Calculated properties

| Formula | Theory | Remark | Electron barrier [eV] | Hole barrier [eV] | lab value |
|---|---|---|---|---|---|
| face-centered cubic Au(111)/cubic GaP(111)A interface, fit 2 | r2SCAN+rVV10 with HSE06 band edges | this method failed a lab check: a barrier's change between two metals on one substrate | 1.55 | 0.660 | Au on GaP: Schottky barrier for electrons 1.28 eV (298 K, chemically prepared surface, photoresponse), Schottky barrier for holes 0.72 eV (300 K) |